{"compound": "LaIrSiN", "space_group": "P4/nmm", "method": "HSEsol", "calculated band gap [eV]": 0.00}
{"compound": "Co1 Ni4 Pt3", "space_group": "C2/m", "method": "HSE06", "magnetic moment [μB/atom]": 0.83}
{"compound": "anatase TiO2", "space_group": "I41/amd", "system": "Nb on Ti's site next to a vacancy of Ti", "method": "r2SCAN", "remark": "the host may rearrange around Nb_Ti–v_Ti(+1)", "transition level above valence band (+1/-3) [eV]": 1.02}
{"compound": "Hf2PdPt5", "space_group": "Pbam", "method": "r2SCAN", "interband ε2 (3 eV)": 30, "interband ε2 (5 eV)": 9.7}
{"compound": "indium monoiodide", "space_group": "Cmcm", "system": "mobile electrons", "method": "r²SCAN + spin-orbit coupling", "Seebeck coefficient at 900 K (doping 1e+18 per cm³) [μV/K]": -551, "Seebeck coefficient at 900 K (doping 1e+19 per cm³) [μV/K]": -356, "Seebeck coefficient at 900 K (doping 1e+20 per cm³) [μV/K]": -189, "Seebeck coefficient at 900 K (doping 1e+21 per cm³) [μV/K]": -108}
{"compound": "Na2CrF4", "space_group": "P21/c", "method": "HSE06", "calculated least direct gap [eV]": 3.81, "density [g/cm³]": 3.17, "energy above competing phases [meV/atom]": 27}
{"compound": "Ba3 Ge2 Mg1", "space_group": "Ibam", "method": "r2SCAN", "electron effective mass [m_e]": 0.34}
{"compound": "Pu1 Sc2 Se6 Tl3", "space_group": "C2/m", "method": "r²SCAN+rVV10", "energy above hull [meV/atom]": 8, "cohesive energy [eV/atom]": 4.38, "density [g/cm³]": 7.28, "formation energy with spin-orbit coupling [eV/atom]": -1.386}
{"compound": "C4 Ca1 Mg3 N8", "space_group": "R-3m", "method": "HSE06", "remark": "doubtful: it includes the strain energy of another functional's geometry", "energy of mixing from MgCN2 and CaCN2 in the R-3m structure [meV/atom]": 25.02}
{"compound": "CaSnO3", "space_group": "Pnma", "system": "electrons", "method": "HSE06 + spin-orbit coupling", "Seebeck coefficient at 300 K (doping 1e+18 per cm³) [μV/K]": -372, "Seebeck coefficient at 300 K (doping 1e+19 per cm³) [μV/K]": -185, "Seebeck coefficient at 300 K (doping 1e+20 per cm³) [μV/K]": -55}
{"compound": "Hf1 Ru2 Si1", "space_group": "Cmcm", "method": "r2SCAN", "absorption of a small sphere in water (400 to 700 nm) [μm²/μm³]": 9.5, "absorption of a small sphere in water (700 to 1350 nm) [μm²/μm³]": 3.6}
{"compound": "Cl8 Mn1 Na2 Np1", "space_group": "P2/m", "method": "r²SCAN+U+rVV10", "magnetisation [T]": 0.30}
{"compound": "Au1 Br2 Cl1 K4", "space_group": "P2/m", "method": "r²SCAN + spin-orbit coupling", "valence spin splitting [meV]": 0.00, "valence spin splitting coefficient α [eV Å]": 0.00, "conduction spin splitting [meV]": 0.00, "conduction spin splitting coefficient α [eV Å]": 0.00}
{"compound": "L12 CrPt3", "expt.": "ordered moment 2.22 μB (for Cr, 300 K, ordered alloy), ordered moment 0.27 μB (Cu3Au (L1_2) type, for Pt, 298 K, antiparallel to Cr moment, neutron diffraction)", "method": "vdW-DF2", "spin moment of Cr [μB]": 3.13, "spin moment of Pt [μB]": 0.00}
{"compound": "CH6BeCl3P", "space_group": "Pc", "method": "r²SCAN+rVV10 shifted to the HSE06 gap", "refractive index at 589 nm (nearly perpendicular to the bc plane)": 1.69, "refractive index at 589 nm (along b)": 1.69, "refractive index at 589 nm (at 4° from c)": 1.70}
{"compound": "Al4 Hf1 Sc1", "space_group": "F-43m", "method": "PBEsol", "remark": "without LO-TO splitting", "highest zone-center phonon [cm-1]": 493}
{"compound": "B1 O4 V1", "space_group": "I-4", "system": "mobile electrons", "method": "r²SCAN + spin-orbit coupling", "remark": "The electrons are so heavy that they may hop rather than move in bands, which the calculation assumes", "Seebeck coefficient at 300 K (doping 1e+18 per cm³) [μV/K]": -756, "Seebeck coefficient at 300 K (doping 1e+19 per cm³) [μV/K]": -559, "Seebeck coefficient at 300 K (doping 1e+20 per cm³) [μV/K]": -367, "Seebeck coefficient at 300 K (doping 1e+21 per cm³) [μV/K]": -204}
{"compound": "Ag2 Ba1 F8 Zn1", "space_group": "P-1", "method": "r2SCAN", "electron density of states mass [m_e]": 11, "effective density of conduction states at 300 K [per cm³]": 8.6e+20, "distance to the next conduction band of its spin [eV]": 0.01, "hole mass [m_e]": 7.1, "hole density of states mass [m_e]": 7.2, "effective density of valence states at 300 K [per cm³]": 4.8e+20}
{"compound": "Ca1 Ga3 Ru2", "space_group": "Cmcm", "system": "(100) slab", "method": "r2SCAN", "work function [eV]": 3.13}
{"compound": "Cu2 Mg1 Pd1", "space_group": "P4/mmm", "method": "r2SCAN", "mean Bader charge (Mg) [e]": 1.59, "mean Bader charge (Pd) [e]": -0.97, "mean Bader charge (Cu) [e]": -0.31}
{"compound": "Sc5 Zn4 Zr1", "space_group": "P4/mmm", "method": "r2SCAN", "resistivity times mean free path along worst axis [×10⁻¹⁶ Ω m²]": 33.6}
{"compound": "tin(II) oxide carbodiimide", "space_group": "Pccn", "method": "r2SCAN", "isochoric specific heat at 298 K [J/(g K)]": 0.382}
{"compound": "Al3 As2 Ga1 P2", "space_group": "I4/mmm", "method": "PBEsol", "volume [Å³/atom]": 17.2}
{"compound": "Ca2HfMoO6", "space_group": "Fm-3m", "method": "HSE06", "calculated band gap [eV]": 0.00}